Formula  Space group  Functional  Remark  Magnetic moment [μB/formula unit]
LiMn3Ni4O12  Im-3  r²SCAN  another spin order may be lower  14.0
Mn3Fe4  R-3m  r²SCAN  another spin order may be lower  12.30
vanadium dioxide (VO2)  C2  HSE  the magnetic order is undecided  1.00
BaCdBiSb  I4/mmm  r²SCAN  -  0.00